r2SCAN predicts that CuRuY (Imma, orthorhombic) has an energy above the hull (EAH) of 0.0 meV per atom, an energy of cohesion of 5.05 eV per atom, a D(E_F) of 0.56 per eV per atom, a γ_band of 3.99 mJ/(mol K²) and a density ρ of 8.27 g/cm^3.
r2SCAN gives Al₂Mg₂Sr (I4/mmm, tetragonal) an energy above the hull (EAH) of 30 meV per atom, an energy of cohesion of 2.63 eV per atom, a D(E_F) of 0.51 per eV per atom, a γ_band of 6.00 mJ/(mol K²) and a density ρ of 2.45 g/cm^3.
r2SCAN gives In₃Au₄Ca₂ (Cmce, orthorhombic) an energy above the hull (EAH) of 44 meV per atom, an energy of cohesion of 3.38 eV per atom, a D(E_F) of 0.39 per eV per atom, a γ_band of 8.19 mJ/(mol K²), a density ρ of 9.92 g/cm^3 and a ΔH_f (incl. SOC) of -0.601 eV per atom.
r²SCAN+rVV10 predicts that Sr2AlSnTe5 (Cmc21) has an energy above the hull (EAH) of 43 meV per atom, an energy of cohesion of 3.72 eV per atom, a D(E_F) of 0.29 per eV per atom, a γ_band of 6.03 mJ/(mol K²), a density ρ of 5.37 g/cm^3 and a ΔH_f (incl. SOC) of -1.084 eV per atom.
r2SCAN gives MnMoTi₃ (Cmcm, orthorhombic) an energy above the hull (EAH) of 30 meV per atom, an energy of cohesion of 4.65 eV per atom, a D(E_F) of 1.08 per eV per atom, a γ_band of 12.75 mJ/(mol K²) and a density ρ of 6.18 g/cm^3.
r²SCAN+U+rVV10 gives MnLiCs₂Br₆ (P3̄m1, trigonal) an energy above the hull (EAH) of 8 meV per atom, a D(E_F) of 0.26 per eV per atom, a γ_band of 6.0 mJ/(mol K²) and a density ρ of 4.38 g/cm^3.
r2SCAN gives Ag₄CuMg₅ (P4/mmm, tetragonal) an energy above the hull (EAH) of 14 meV per atom, an energy of cohesion of 2.57 eV per atom, a D(E_F) of 0.27 per eV per atom, a γ_band of 6.4 mJ/(mol K²) and a density ρ of 5.87 g/cm^3.
r²SCAN+rVV10 predicts that BaSb2 (P21/m) has an energy above the hull (EAH) of 0.0 meV per atom, an energy of cohesion of 3.51 eV per atom, a D(E_F) of 0.08 per eV per atom, a γ_band of 0.54 mJ/(mol K²), a density ρ of 5.97 g/cm^3 and a ΔH_f (incl. SOC) of -0.907 eV per atom.
r2SCAN predicts that SnVTi₂ (P4/mmm, tetragonal) has an energy above the hull (EAH) of 81 meV per atom, an energy of cohesion of 4.58 eV per atom, a D(E_F) of 0.47 per eV per atom, a γ_band of 4.40 mJ/(mol K²), a density ρ of 6.38 g/cm^3 and a ΔH_f (incl. SOC) of -0.251 eV per atom.
r2SCAN predicts that Ca2YPt7P3 (I-4m2) has an energy above the hull (EAH) of 0.0 meV per atom, an energy of cohesion of 5.62 eV per atom, a D(E_F) of 0.31 per eV per atom, a γ_band of 9.5 mJ/(mol K²), a density ρ of 11.86 g/cm^3 and a ΔH_f (incl. SOC) of -1.103 eV per atom.
r²SCAN+rVV10 predicts that Bi₆Sc₅Ca (C2/m, monoclinic) has an energy above the hull (EAH) of 20 meV per atom, an energy of cohesion of 4.07 eV per atom, a D(E_F) of 0.19 per eV per atom, a γ_band of 5.5 mJ/(mol K²), a density ρ of 7.58 g/cm^3 and a ΔH_f (incl. SOC) of -0.848 eV per atom.
r2SCAN predicts that LaCuAu (P-6m2) has an energy above the hull (EAH) of 5 meV per atom, an energy of cohesion of 4.35 eV per atom, a D(E_F) of 0.60 per eV per atom, a γ_band of 4.23 mJ/(mol K²), a density ρ of 9.79 g/cm^3 and a ΔH_f (incl. SOC) of -0.620 eV per atom.
r2SCAN gives Ga₃ScLa (Cmcm, orthorhombic) an energy above the hull (EAH) of 39 meV per atom, an energy of cohesion of 4.02 eV per atom, a D(E_F) of 0.39 per eV per atom, a γ_band of 4.55 mJ/(mol K²) and a density ρ of 5.82 g/cm^3.
r2SCAN predicts that Ni₉Sc₂Ba (R3̄m, rhombohedral) has an energy above the hull (EAH) of 101 meV per atom, an energy of cohesion of 4.51 eV per atom, a D(E_F) of 0.85 per eV per atom, a γ_band of 23.9 mJ/(mol K²) and a density ρ of 7.51 g/cm^3.
r2SCAN gives Mg8Au2In (Imm2) an energy above the hull (EAH) of 46 meV per atom, an energy of cohesion of 2.39 eV per atom, a D(E_F) of 0.30 per eV per atom, a γ_band of 7.7 mJ/(mol K²), a density ρ of 5.16 g/cm^3 and a ΔH_f (incl. SOC) of -0.320 eV per atom.
r2SCAN predicts that NbYSi (P4/nmm, tetragonal) has an energy above the hull (EAH) of 0.0 meV per atom, an energy of cohesion of 5.79 eV per atom, a D(E_F) of 0.35 per eV per atom, a γ_band of 2.46 mJ/(mol K²) and a density ρ of 5.57 g/cm^3.